Calculated properties

Task: estimate the r2SCAN result for Sc3CrS6 (scandium chromium sulfide) (R-3, #148).
Answer: Curie transition temperature 18 K, mean-field transition temperature TMF 28 K, θCW 28 K, total magnon bandwidth W_mag 10 meV, spin-wave stiffness coefficient 21 meV Å² and micromagnetic exchange constant 0.12 pJ/m

Task: estimate the r2SCAN + spin-orbit coupling result for InAlTe2 (indium aluminum telluride) (I4/mcm, #140) (remark: The undoped crystal's own electrons and holes change the coefficient by 10 μV/K or more up to 10¹⁹ per cm³ at 300 K, up to 10¹⁹ at 600 K and up to 10²⁰ at 900 K, and the second set's often at heavier doping and lower temperature too. Those values hang on the gap, and on giving electrons and holes the same relaxation time. r2SCAN usually makes a gap too narrow. HSE06 gives these bands a gap of 0.18 eV).
Answer: undoped Seebeck coefficient at 300 K 70 μV/K, undoped Seebeck coefficient at 600 K 39 μV/K and undoped Seebeck coefficient at 900 K 14 μV/K

Task: estimate the r2SCAN+rVV10 result for TlBiMgBr6 (P-31c).
Answer: Br 4p orbital occupancy per atom 5.5 and VBM-referenced center of mass of the occupied Br 4p partial DOS -1.87 eV

Task: estimate the r2SCAN result for K2DyNpO6 (potassium dysprosium neptunium oxide) (Fm-3m, #225) (remark: 4f levels left out).
Answer: E_hull 12 meV/atom and D_calc 6.17 g/cm^3